- film of monoclinic Ba₂Bi₂O₅(100) on hexagonal AlN(101̄0): r2SCAN+rVV10 ideal work of separation 1.31 J m-2, minimum interfacial distance 1.78 Å, interface dipole barrier -1.36 eV
- tetragonal Nb₃Mo₄ (space group I4/mmm): r²SCAN optical absorption per unit volume of a small spherical particle in water between 400 and 700 nm 11 μm²/μm³, optical absorption per unit volume of a small spherical particle in water between 700 and 1350 nm 3.9 μm²/μm³